Simulation summary

Ga3Ni2 (P-3m1), biaxial ε∥ = +1%, (0001) plane by LDA+SOC → electronic DOS in a window of about ±0.2 eV centered on the Fermi energy 0.285 states/eV per atom